formula  space group  theory  result
BaLa4Mn5O15  C2/m  r²SCAN+U  μ0M 0.74 T; spin polarization at EF 100 %
Hf2Ir3Sn2  R3m  r2SCAN meta-GGA  μ0M 0.086 T; spin polarization at EF 76 %
Li3CrF6  No. 15  r²SCAN+U  μ0M 0.35 T
ZrFe4Cu  F-43m  r2SCAN meta-GGA  μ0M 1.27 T; spin polarization at EF -18 %
Ba2Sb  No. 63  r²SCAN+rVV10  μ0M 0.078 T; spin polarization at EF 17 %
Y5PdSb2  No. 62  r²SCAN+rVV10  μ0M 0.065 T; spin polarization at EF 18 %
LaAl3AmO7  No. 4  r2SCAN meta-GGA  μ0M 0.50 T
TlCaPuBr6  No. 163  r²SCAN+U  μ0M 0.17 T